First-principles data

r2SCAN+rVV10 gives an IrO2(110) [P4_2/mnm]/HgCdTe2(001) [P-4m2] [zincblende (100)] junction a shortest interfacial contact distance of 2.02 Å and an interface dipole of 1.53 eV.
r2SCAN with HSE06 band edges gives a sodium vacancy in CsNaTiO3 (Cmcm, orthorhombic) (in the growth that favours it most) (remark: further charges may be stable) an E_f(q = +1, EF = E_VBM) of 1.75 eV, an E_f(q = 0, EF = E_VBM) of 1.64 eV and an E_f(q = -1, EF = E_VBM) of 2.79 eV.